Simulation summary

PtAg₃ (Pm-3m, No. 221) by r²SCAN -> strongest Raman line efficiency 0 ×10⁻⁹ per cm per sr, total Raman efficiency 0 ×10⁻⁹ per cm per sr